DFT results

According to r2SCAN, LaSiAs₃ (No. 33) has an elastic constant (C44) of 32.7 GPa, an elastic constant (C55) of 32.0 GPa and an elastic constant (C66) of 32.3 GPa. According to r2SCAN+rVV10, C₁₆H₈S₄Se₄ (No. 2) has an elastic constant (C24) of 2.2 GPa, an elastic constant (C25) of -1.8 GPa, an elastic constant (C26) of 4.9 GPa, an elastic constant (C34) of 2.8 GPa, an elastic constant (C35) of 1.5 GPa and an elastic constant (C36) of 2.8 GPa. At the r2SCAN level, Rh₃IrGe₄ (No. 6) shows an elastic constant (C11) of 350 GPa, an elastic constant (C12) of 144 GPa, an elastic constant (C13) of 136 GPa, an elastic constant (C22) of 160 GPa, an elastic constant (C23) of 158 GPa and an elastic constant (C33) of 274 GPa. According to r2SCAN+rVV10, SI₂O₆ (iodosyl sulfate) (No. 15) has an elastic constant (C44) of 8.6 GPa, an elastic constant (C55) of 8.3 GPa, an elastic constant (C66) of 46.0 GPa, an elastic constant (C15) of 1.2 GPa, an elastic constant (C25) of 2.0 GPa and an elastic constant (C35) of 0.7 GPa. At the r2SCAN level, La3ON2 (P-3m1) shows an elastic constant (C11) of 222 GPa, an elastic constant (C12) of 84.9 GPa, an elastic constant (C13) of 86.5 GPa, an elastic constant (C33) of 206 GPa, an elastic constant (C44) of 69.3 GPa and an elastic constant (C14) of 4.3 GPa. At the r2SCAN level, Ba₂Pt₂GaSn₃ (No. 8) shows an elastic constant (C46) of 0.2 GPa. According to r2SCAN, BaGaAlO₄ (No. 5) has an elastic constant (C44) of 50.0 GPa, an elastic constant (C55) of 47.9 GPa, an elastic constant (C66) of 31.9 GPa, an elastic constant (C15) of 15.4 GPa, an elastic constant (C25) of -2.9 GPa and an elastic constant (C35) of 6.1 GPa. At the r2SCAN level, HoCo₂Si₂ (No. 139) shows an elastic constant (C11) of 291 GPa, an elastic constant (C12) of 106 GPa, an elastic constant (C13) of 102 GPa, an elastic constant (C33) of 262 GPa, an elastic constant (C44) of 124 GPa and an elastic constant (C66) of 135 GPa. According to r2SCAN+rVV10, C10H5F3N4S (P-1) has an elastic constant (C45) of -4.9 GPa, an elastic constant (C46) of -0.1 GPa and an elastic constant (C56) of 0.6 GPa. According to r2SCAN+U, ZnCoF₄ (No. 15) has an elastic constant (C11) of 150 GPa, an elastic constant (C12) of -3.5 GPa, an elastic constant (C13) of 58.8 GPa, an elastic constant (C22) of 88.3 GPa, an elastic constant (C23) of 19.1 GPa and an elastic constant (C33) of 162 GPa. According to r2SCAN+rVV10, Bi2SnSe4 (R-3m) has an elastic constant (C11) of 86.2 GPa, an elastic constant (C12) of 24.7 GPa, an elastic constant (C13) of 23.0 GPa, an elastic constant (C33) of 42.0 GPa, an elastic constant (C44) of 23.5 GPa and an elastic constant (C14) of 11.7 GPa. At the r2SCAN level, Sr₂CaAu₂ (No. 127) shows an elastic constant (C11) of 55.9 GPa, an elastic constant (C12) of 26.0 GPa, an elastic constant (C13) of 31.8 GPa, an elastic constant (C33) of 52.3 GPa, an elastic constant (C44) of 20.2 GPa and an elastic constant (C66) of 16.3 GPa. At the r2SCAN level, La₂GeB₂O₈ (No. 60) shows an elastic constant (C11) of 292 GPa, an elastic constant (C12) of 102 GPa, an elastic constant (C13) of 89.5 GPa, an elastic constant (C22) of 216 GPa, an elastic constant (C23) of 83.0 GPa and an elastic constant (C33) of 176 GPa. According to r2SCAN, Zr₂RuPtBi₂ (No. 122) has an elastic constant (C11) of 211 GPa, an elastic constant (C12) of 96.4 GPa, an elastic constant (C13) of 95.4 GPa, an elastic constant (C33) of 214 GPa, an elastic constant (C44) of 54.6 GPa and an elastic constant (C66) of 52.2 GPa. At the r2SCAN+U level, Co₂(SeO₃)F₂ (No. 62) shows an elastic constant (C11) of 140 GPa, an elastic constant (C12) of 48.6 GPa, an elastic constant (C13) of 55.4 GPa, an elastic constant (C22) of 183 GPa, an elastic constant (C23) of 51.0 GPa and an elastic constant (C33) of 110 GPa. According to r2SCAN, La₃IrIn (No. 11) has an elastic constant (C11) of 77.7 GPa, an elastic constant (C12) of 31.4 GPa, an elastic constant (C13) of 28.0 GPa, an elastic constant (C22) of 58.7 GPa, an elastic constant (C23) of 30.9 GPa and an elastic constant (C33) of 66.4 GPa.